Calculated properties

DFT-r2SCAN gives Tb2SrO4 in Pnma an rms displacement of O along the a axis at 298 K of 0.089 angstrom, an rms displacement of O along the b axis at 298 K of 0.075 angstrom and an rms vibrational amplitude of oxygen in the c direction at 298 K of 0.082 angstrom. r2SCAN+rVV10 predicts that AcCl3 in P63/m has an rms vibrational amplitude of actinium in the c direction at 298 K of 0.088 angstrom, a root mean square atomic displacement (Ac, ⊥ c, 298 K) of 0.104 angstrom, an rms vibrational amplitude of chlorine in the c direction at 298 K of 0.110 angstrom and a root mean square atomic displacement (Cl, ⊥ c, 298 K) of 0.117 angstrom. DFT-r2SCAN gives MoMgO4 in Cmcm an rms displacement of O along the a axis at 298 K of 0.092 angstrom, an rms displacement of O along the b axis at 298 K of 0.093 angstrom and an rms vibrational amplitude of oxygen in the c direction at 298 K of 0.096 angstrom. r2SCAN+rVV10 predicts that BeHg2Te3 in Cmc21 has an rms displacement of Te along the a axis at 298 K of 0.123 angstrom, an rms displacement of Te along the b axis at 298 K of 0.125 angstrom and an rms vibrational amplitude of tellurium in the c direction at 298 K of 0.125 angstrom. r2SCAN+rVV10 predicts that CaLaAgTe3 in P21/m has an rms displacement of La along the a axis at 298 K of 0.102 angstrom, an rms displacement of La along the b axis at 298 K of 0.086 angstrom, an rms vibrational amplitude of lanthanum in the c direction at 298 K of 0.109 angstrom, an rms displacement of Te along the a axis at 298 K of 0.110 angstrom, an rms displacement of Te along the b axis at 298 K of 0.100 angstrom and an rms vibrational amplitude of tellurium in the c direction at 298 K of 0.105 angstrom. DFT-r2SCAN gives Sn2Mn3CuS8 in R3m an rms vibrational amplitude of sulfur in the c direction at 298 K of 0.097 angstrom and a root mean square atomic displacement (S, ⊥ c, 298 K) of 0.102 angstrom. DFT-r2SCAN gives Zn2CuCa2As3 in P63/mmc an rms vibrational amplitude of arsenic in the c direction at 298 K of 0.094 angstrom and a root mean square atomic displacement (As, ⊥ c, 298 K) of 0.083 angstrom. r2SCAN+rVV10 gives Sb8Te9 in R-3m an rms vibrational amplitude of antimony in the c direction at 298 K of 0.149 angstrom, a root mean square atomic displacement (Sb, ⊥ c, 298 K) of 0.111 angstrom, an rms vibrational amplitude of tellurium in the c direction at 298 K of 0.119 angstrom and a root mean square atomic displacement (Te, ⊥ c, 298 K) of 0.101 angstrom. r2SCAN+U gives Ni3Ag4Sb2O10 in C2/m an rms displacement of Sb along the a axis at 298 K of 0.062 angstrom, an rms displacement of Sb along the b axis at 298 K of 0.061 angstrom, an rms vibrational amplitude of antimony in the c direction at 298 K of 0.087 angstrom, an rms displacement of O along the a axis at 298 K of 0.079 angstrom, an rms displacement of O along the b axis at 298 K of 0.080 angstrom and an rms vibrational amplitude of oxygen in the c direction at 298 K of 0.094 angstrom. DFT-r2SCAN gives Ba2AuN2 in C2/c an rms displacement of Ba along the a axis at 298 K of 0.118 angstrom, an rms displacement of Ba along the b axis at 298 K of 0.120 angstrom, an rms vibrational amplitude of barium in the c direction at 298 K of 0.125 angstrom, an rms displacement of Au along the a axis at 298 K of 0.131 angstrom, an rms displacement of Au along the b axis at 298 K of 0.168 angstrom and an rms vibrational amplitude of gold in the c direction at 298 K of 0.208 angstrom. DFT-r2SCAN predicts that In2Mg4N in I41/amd has an rms vibrational amplitude of magnesium in the c direction at 298 K of 0.100 angstrom, a root mean square atomic displacement (Mg, ⊥ c, 298 K) of 0.103 angstrom, an rms vibrational amplitude of indium in the c direction at 298 K of 0.089 angstrom, a root mean square atomic displacement (In, ⊥ c, 298 K) of 0.090 angstrom, an rms vibrational amplitude of nitrogen in the c direction at 298 K of 0.081 angstrom and a root mean square atomic displacement (N, ⊥ c, 298 K) of 0.083 angstrom. r2SCAN+rVV10 gives BaRuCl6 in C2/c an rms displacement of Cl along the a axis at 298 K of 0.155 angstrom, an rms displacement of Cl along the b axis at 298 K of 0.153 angstrom and an rms vibrational amplitude of chlorine in the c direction at 298 K of 0.157 angstrom. DFT-r2SCAN predicts that V3Ca5O12F in P-1 has an rms displacement of O along the a axis at 298 K of 0.109 angstrom, an rms displacement of O along the b axis at 298 K of 0.118 angstrom, an rms vibrational amplitude of oxygen in the c direction at 298 K of 0.112 angstrom, an rms displacement of F along the a axis at 298 K of 0.161 angstrom, an rms displacement of F along the b axis at 298 K of 0.109 angstrom and an rms vibrational amplitude of fluorine in the c direction at 298 K of 0.105 angstrom. r2SCAN+rVV10 gives HgAg2SiTe4 in I-42m an rms vibrational amplitude of tellurium in the c direction at 298 K of 0.140 angstrom and a root mean square atomic displacement (Te, ⊥ c, 298 K) of 0.145 angstrom. r2SCAN+U predicts that SnMnMg2O6 in R3 has an rms vibrational amplitude of magnesium in the c direction at 298 K of 0.072 angstrom, a root mean square atomic displacement (Mg, ⊥ c, 298 K) of 0.066 angstrom, an rms vibrational amplitude of manganese in the c direction at 298 K of 0.052 angstrom, a root mean square atomic displacement (Mn, ⊥ c, 298 K) of 0.050 angstrom, an rms vibrational amplitude of tin in the c direction at 298 K of 0.054 angstrom and a root mean square atomic displacement (Sn, ⊥ c, 298 K) of 0.052 angstrom. r2SCAN+rVV10 predicts that Al2MgCl8 in C2/c has an rms displacement of Mg along the a axis at 298 K of 0.154 angstrom, an rms displacement of Mg along the b axis at 298 K of 0.166 angstrom, an rms vibrational amplitude of magnesium in the c direction at 298 K of 0.124 angstrom, an rms displacement of Al along the a axis at 298 K of 0.146 angstrom, an rms displacement of Al along the b axis at 298 K of 0.162 angstrom and an rms vibrational amplitude of aluminum in the c direction at 298 K of 0.125 angstrom. r2SCAN+U gives Mo2NiBaO8 in R-3 an rms vibrational amplitude of oxygen in the c direction at 298 K of 0.121 angstrom and a root mean square atomic displacement (O, ⊥ c, 298 K) of 0.110 angstrom. DFT-r2SCAN predicts that In4Sc2O9 in P-3c1 has an rms vibrational amplitude of scandium in the c direction at 298 K of 0.067 angstrom, a root mean square atomic displacement (Sc, ⊥ c, 298 K) of 0.065 angstrom, an rms vibrational amplitude of indium in the c direction at 298 K of 0.067 angstrom, a root mean square atomic displacement (In, ⊥ c, 298 K) of 0.062 angstrom, an rms vibrational amplitude of oxygen in the c direction at 298 K of 0.079 angstrom and a root mean square atomic displacement (O, ⊥ c, 298 K) of 0.073 angstrom. DFT-r2SCAN predicts that Pr3Si2O7Cl3 in P21 has an rms displacement of O along the a axis at 298 K of 0.091 angstrom, an rms displacement of O along the b axis at 298 K of 0.090 angstrom, an rms vibrational amplitude of oxygen in the c direction at 298 K of 0.088 angstrom, an rms displacement of Cl along the a axis at 298 K of 0.099 angstrom, an rms displacement of Cl along the b axis at 298 K of 0.109 angstrom and an rms vibrational amplitude of chlorine in the c direction at 298 K of 0.100 angstrom. r2SCAN+rVV10 predicts that ZrTe4 in P4/mcc has an rms vibrational amplitude of zirconium in the c direction at 298 K of 0.097 angstrom, a root mean square atomic displacement (Zr, ⊥ c, 298 K) of 0.088 angstrom, an rms vibrational amplitude of tellurium in the c direction at 298 K of 0.104 angstrom and a root mean square atomic displacement (Te, ⊥ c, 298 K) of 0.096 angstrom. r2SCAN+rVV10 gives NdK3As2S8 in C2/c an rms displacement of As along the a axis at 298 K of 0.125 angstrom, an rms displacement of As along the b axis at 298 K of 0.127 angstrom, an rms vibrational amplitude of arsenic in the c direction at 298 K of 0.134 angstrom, an rms displacement of S along the a axis at 298 K of 0.145 angstrom, an rms displacement of S along the b axis at 298 K of 0.156 angstrom and an rms vibrational amplitude of sulfur in the c direction at 298 K of 0.146 angstrom. DFT-r2SCAN gives SrCa5O6 in C2/m an rms displacement of Sr along the a axis at 298 K of 0.069 angstrom, an rms displacement of Sr along the b axis at 298 K of 0.069 angstrom, an rms vibrational amplitude of strontium in the c direction at 298 K of 0.069 angstrom, an rms displacement of Ca along the a axis at 298 K of 0.073 angstrom, an rms displacement of Ca along the b axis at 298 K of 0.073 angstrom and an rms vibrational amplitude of calcium in the c direction at 298 K of 0.072 angstrom. r2SCAN+rVV10 predicts that MnK2Se2 in Ibam has an rms displacement of Se along the a axis at 298 K of 0.152 angstrom, an rms displacement of Se along the b axis at 298 K of 0.140 angstrom and an rms vibrational amplitude of selenium in the c direction at 298 K of 0.122 angstrom. r2SCAN+rVV10 predicts that CuLa2CsSe4 in Cmcm has an rms displacement of Cs along the a axis at 298 K of 0.119 angstrom, an rms displacement of Cs along the b axis at 298 K of 0.116 angstrom, an rms vibrational amplitude of cesium in the c direction at 298 K of 0.137 angstrom, an rms displacement of La along the a axis at 298 K of 0.086 angstrom, an rms displacement of La along the b axis at 298 K of 0.095 angstrom and an rms vibrational amplitude of lanthanum in the c direction at 298 K of 0.097 angstrom. DFT-r2SCAN gives OsNdSi3 in I4mm an rms vibrational amplitude of neodymium in the c direction at 298 K of 0.074 angstrom, a root mean square atomic displacement (Nd, ⊥ c, 298 K) of 0.073 angstrom, an rms vibrational amplitude of osmium in the c direction at 298 K of 0.058 angstrom, a root mean square atomic displacement (Os, ⊥ c, 298 K) of 0.059 angstrom, an rms vibrational amplitude of silicon in the c direction at 298 K of 0.074 angstrom and a root mean square atomic displacement (Si, ⊥ c, 298 K) of 0.095 angstrom. DFT-r2SCAN gives InBiTeO6 in P-31c an rms vibrational amplitude of bismuth in the c direction at 298 K of 0.076 angstrom, a root mean square atomic displacement (Bi, ⊥ c, 298 K) of 0.082 angstrom, an rms vibrational amplitude of indium in the c direction at 298 K of 0.097 angstrom, a root mean square atomic displacement (In, ⊥ c, 298 K) of 0.064 angstrom, an rms vibrational amplitude of tellurium in the c direction at 298 K of 0.068 angstrom and a root mean square atomic displacement (Te, ⊥ c, 298 K) of 0.057 angstrom. r2SCAN+rVV10 predicts that AlNaRb2As2 in Ibam has an rms displacement of Rb along the a axis at 298 K of 0.152 angstrom, an rms displacement of Rb along the b axis at 298 K of 0.141 angstrom, an rms vibrational amplitude of rubidium in the c direction at 298 K of 0.147 angstrom, an rms displacement of Na along the a axis at 298 K of 0.123 angstrom, an rms displacement of Na along the b axis at 298 K of 0.150 angstrom and an rms vibrational amplitude of sodium in the c direction at 298 K of 0.125 angstrom. DFT-r2SCAN gives wurtzite-derived Mg2SbN3 in Cmc21 an rms displacement of N along the a axis at 298 K of 0.072 angstrom, an rms displacement of N along the b axis at 298 K of 0.073 angstrom and an rms vibrational amplitude of nitrogen in the c direction at 298 K of 0.076 angstrom. DFT-r2SCAN predicts that VSrTeO6 in P-31c has an rms vibrational amplitude of strontium in the c direction at 298 K of 0.078 angstrom, a root mean square atomic displacement (Sr, ⊥ c, 298 K) of 0.100 angstrom, an rms vibrational amplitude of vanadium in the c direction at 298 K of 0.088 angstrom, a root mean square atomic displacement (V, ⊥ c, 298 K) of 0.076 angstrom, an rms vibrational amplitude of tellurium in the c direction at 298 K of 0.085 angstrom and a root mean square atomic displacement (Te, ⊥ c, 298 K) of 0.068 angstrom. DFT-r2SCAN predicts that La4NS3Cl3 in P63mc has an rms vibrational amplitude of lanthanum in the c direction at 298 K of 0.099 angstrom, a root mean square atomic displacement (La, ⊥ c, 298 K) of 0.106 angstrom, an rms vibrational amplitude of nitrogen in the c direction at 298 K of 0.093 angstrom, a root mean square atomic displacement (N, ⊥ c, 298 K) of 0.091 angstrom, an rms vibrational amplitude of sulfur in the c direction at 298 K of 0.104 angstrom and a root mean square atomic displacement (S, ⊥ c, 298 K) of 0.115 angstrom. DFT-r2SCAN gives BaNa2Si2O6 in P21 an rms displacement of Si along the a axis at 298 K of 0.089 angstrom, an rms displacement of Si along the b axis at 298 K of 0.076 angstrom, an rms vibrational amplitude of silicon in the c direction at 298 K of 0.082 angstrom, an rms displacement of O along the a axis at 298 K of 0.116 angstrom, an rms displacement of O along the b axis at 298 K of 0.103 angstrom and an rms vibrational amplitude of oxygen in the c direction at 298 K of 0.109 angstrom. DFT-r2SCAN gives alpha-Zn3P2 in P42/nmc an rms vibrational amplitude of zinc in the c direction at 298 K of 0.133 angstrom, a root mean square atomic displacement (Zn, ⊥ c, 298 K) of 0.135 angstrom, an rms vibrational amplitude of phosphorus in the c direction at 298 K of 0.098 angstrom and a root mean square atomic displacement (P, ⊥ c, 298 K) of 0.099 angstrom.